Ba3SrCa4Sn4 (space group Pm); DFT-PBEsol; cell volume: 430.9 Å³; number of formula units Z: 1
Mn5Fe2 (space group Cmmm); DFT (r2SCAN); cell volume: 184.7 Å³; number of atoms in the cell: 14
LaRuSn2 (space group Cmcm); DFT (r2SCAN); cell volume: 377.4 Å³; number of atoms in the cell: 16; volume per atom: 23.59 Å³
IrRhIn2 (space group Fm-3m); DFT-PBEsol; cell volume: 262.4 Å³; number of formula units Z: 4; volume per atom: 16.40 Å³
NbMnAuSnSi (space group Cmc2_1); DFT (r2SCAN); cell volume: 363.8 Å³; number of formula units Z: 4
BaPdAuIn2 (space group P4/nmm); DFT (r2SCAN); cell volume: 255.8 Å³; number of formula units Z: 2
Cs2BaO2 (space group P-1); DFT-PBEsol; cell volume: 578.0 Å³; number of atoms in the cell: 20
Cd2Re2O7 (space group Fd-3m); vdW-DF2; cell volume: 1170 Å³; number of atoms in the cell: 88; volume per atom: 13.29 Å³
Mo2Ru (space group Fd-3m); HSE12s; cell volume: 360.7 Å³; number of formula units Z: 8
BaCdPt2In (space group F222); SevenNet-l3i5 (machine-learned potential); cell volume (20 atoms): 496.5 Å³
TiSSe (space group R3m); PBE+D3(BJ); cell volume (hexagonal axes, 9 atoms): 175.3 Å³
TiSiGe (space group F222); DFT (r2SCAN); cell volume (Z = 8): 357.6 Å³
RbCrCl3 (space group C2/c); r2SCAN+rVV10; cell volume: 513.4 Å³; number of atoms in the cell: 20; volume per atom: 25.67 Å³
LiSn (space group I2_13); DFT (r2SCAN); cell volume: 333.8 Å³; number of formula units Z: 8
ZrSi2 (space group Fddd); PET-MAD-S 1.6 (machine-learned potential); cell volume: 399.8 Å³; number of atoms in the cell: 24
ZrNiPdAl (space group P-3m1); DFT (r2SCAN); cell volume: 126.4 Å³; number of formula units Z: 2
InMnGe (space group P4/nmm); DFT (r2SCAN) (remark: doubtful); cell volume: 114.7 Å³; number of atoms in the cell: 6; volume per atom: 19.11 Å³
Ca8Mg8SbO4(AsO4)7F8 (space group C2); r2SCANh; cell volume (Z = 2): 1562 Å³; volume per atom: 12.20 Å³
Ca5Sb4 (space group Cmce); r2SCAN+rVV10; cell volume (36 atoms): 1089 Å³; volume per atom: 30.24 Å³
Li3VS4 (space group P-43m); PET-OMat-S (machine-learned potential); cell volume: 212.0 Å³; number of atoms in the cell: 8
Co3Ni3GeP2 (space group P-62m); DFT (LDA); cell volume (Z = 1): 95.85 Å³
Tl3U2VS6 (space group C2/m); DFT (r2SCAN); cell volume: 611.3 Å³; number of formula units Z: 2
Pt13B2 (space group P-1); DFT (LDA); cell volume (15 atoms): 219.6 Å³
Al5PAs4 (space group Imm2); DFT (r2SCAN); cell volume: 447.8 Å³; number of formula units Z: 2